Computed values

formula; symmetry; functional; volume [Å³ per atom]
V12W3Mo; #123; r²SCAN; 14